Task: estimate the r²SCAN result for RbSb$_2$PO$_{12}$S$_2$ (001) (#2) (terminated by half a plane of O, with S, 2 O, half a plane of O and Rb beneath, from the bulk band edges).
Answer: valence band maximum below the vacuum level 8.30 eV

Q: What does r²SCAN give for Al$_7$InN$_8$ (021) (#8) (InAl$_3$N$_4$-terminated, with N beneath, from the bulk band edges)?
A: The valence band maximum below the vacuum level is 5.68 eV.

Task: estimate the HSE06 result for stannite GaZn$_2$CuSe$_4$ (110) (#121) (Zn$_2$Se$_2$-terminated, with CuGaSe$_2$ beneath, from the bulk band edges).
Answer: valence band maximum below the vacuum level 5.92 eV

Q: What does HSE06 give for Cu$_3$As$_2$O$_8$ (001) (#2) (terminated by 2 O, with Cu beneath, from the bulk band edges)?
A: The valence band maximum below the vacuum level is 8.22 eV.

Task: estimate the HSE06 result for beta-BeLi$_2$SiO$_4$ (011) (terminated by half a plane of Li, with O beneath, from the bulk band edges).
Answer: valence band maximum below the vacuum level 8.48 eV

Q: What does LDA give for an atomically thin sheet of NbS$_2$F$_2$ (#2) (thickness of 2 layers)?
A: The valence band maximum below the vacuum level is 5.66 eV.

Q: What does PBEsol+D3(BJ) give for InAs (001) (#136) (10.8 Å thin film)?
A: The valence band maximum below the vacuum level is 4.76 eV.
Measurements on InAs (F-43m) find a surface ionisation energy of 5.31 eV (photothreshold).

Q: What does HSE06 give for the (100) surface of TaVO5 (P21/c) (ending in O over V and 2 O, from the bulk band edges)?
A: The valence band maximum below the vacuum level is 9.55 eV.

Q: What does HSE06 give for Hf$_2$Ba$_3$O$_7$ (001) (#139) (O-terminated, with Ba beneath, from the bulk band edges)?
A: The valence band maximum below the vacuum level is 4.64 eV.

Q: What does HSE06 give for the (21-1) surface of Sc2O2(SeO3) (P21/c) (ending in OSe (out of Sc2OSe) over O, half a plane of O, half a plane of O, O, 2 O, O, 2 Sc (out of Sc2OSe) and Sc2OSe, from the bulk band edges)?
A: The valence band maximum below the vacuum level is 7.62 eV.

Q: What does HSE06 give for the (001) surface of Bi4MgO8 (P-1) (ending in half a plane of Bi over Bi and O, from the bulk band edges)?
A: The valence band maximum below the vacuum level is 5.00 eV.

Q: What does r²SCAN give for V$_4$NiS$_8$ (20$\bar{1}$) (#12) (terminated by half a plane of Ni, with S, 2 S, S and 3 V beneath, from the bulk band edges)?
A: The valence band maximum below the vacuum level is 5.41 eV.

Q: What does GGA-PBEsol give for the (010) surface of SrZrSe3 (Pnma) (5.9 Å film)?
A: The valence band maximum below the vacuum level is 5.66 eV.

Task: estimate the HSE06 result for orthorhombic PbCl$_2$ (100) (Cl-terminated, with Cl and Pb beneath, from the bulk band edges).
Answer: valence band maximum below the vacuum level 8.11 eV

Q: What does LDA give for CuLa$_3$O$_6$ (110) (#10) (6.3 Å thin film)?
A: The valence band maximum below the vacuum level is 5.40 eV.

Q: What does r2SCAN+rVV10 give for the (110) surface of Cd4Te3S (Pmn21) (ending in Te over Cd and Te, from the bulk band edges)?
A: The valence band maximum below the vacuum level is 5.66 eV.

Task: estimate the r2SCAN+rVV10 result for InBiTe (001) (#62) (Te-terminated, with Bi, In and Te beneath, from the bulk band edges).
Answer: valence band maximum below the vacuum level 5.03 eV

Task: estimate the r²SCAN result for the (010) surface of SrSi6N8 (Imm2) (ending in 2 N over N, from the bulk band edges).
Answer: valence band maximum below the vacuum level 6.13 eV

Q: What does HSE06 give for cubic double perovskite WMgPb$_2$O$_6$ (210) (terminated by half a plane of Pb$_2$O$_2$, with MgWO$_4$ beneath, from the bulk band edges)?
A: The valence band maximum below the vacuum level is 6.53 eV.

Q: What does r²SCAN give for AuCs$_2$H$_5$ (100) (#107) (12.4 Å thin film)?
A: The valence band maximum below the vacuum level is 3.22 eV.

Task: estimate the r2SCAN+rVV10 result for CdMg$_4$Te$_5$ (11$\bar{2}$0) (#156) (CdMg4Te5-terminated, with CdMg4Te5 beneath, from the bulk band edges).
Answer: valence band maximum below the vacuum level 5.76 eV

Q: What does HSE06 give for Nb$_2$Bi$_2$SrO$_9$ (110) (#36) (O-terminated, with O, Bi and NbO beneath, from the bulk band edges)?
A: The valence band maximum below the vacuum level is 7.36 eV.

Task: estimate the HSE06 result for Zn$_2$Hg$_2$S$_3$Te (11$\bar{2}$0) (#156) (8.1 Å thin film).
Answer: valence band maximum below the vacuum level 5.78 eV

Q: What does r2SCAN+rVV10 give for Al$_4$GaSb$_5$ (11$\bar{2}$0) (#160)?
A: The valence band maximum below the vacuum level is 5.01 eV.

Q: What does r²SCAN give for RhLaBa$_2$O$_6$ (110) (#225) (6.0 Å thin film)?
A: The valence band maximum below the vacuum level is 3.65 eV.

Q: What does HSE06 give for double perovskite CrMn$_2$SbO$_6$ (001) (Mn$_2$O$_2$-terminated, with 2 O beneath, from the bulk band edges)?
A: The valence band maximum below the vacuum level is 5.80 eV.

Q: What does r²SCAN give for Y$_2$O$_6$S (310) (#15) (O-terminated, with 4 O beneath, from the bulk band edges)?
A: The valence band maximum below the vacuum level is 7.35 eV.

Task: estimate the r²SCAN result for perovskite CrGdO$_3$ (121).
Answer: valence band maximum below the vacuum level 5.06 eV

Q: What does r2SCAN+rVV10 give for the (11-20) surface of CdAlBiTe (R3m)?
A: The valence band maximum below the vacuum level is 4.97 eV.

Q: What does r2SCAN+U give for the (110) surface of LiNi(SO4)F (P-1)?
A: The valence band maximum below the vacuum level is 7.91 eV.

Q: What does r²SCAN give for Zn$_4$HgTe$_5$ (100) (#119) (6.5 Å thin film)?
A: The valence band maximum below the vacuum level is 5.25 eV.

Q: What does HSE06 give for InScZnSe$_3$ (041) (#63) (terminated by half a plane of ScSe$_4$, with In beneath, from the bulk band edges)?
A: The valence band maximum below the vacuum level is 5.00 eV.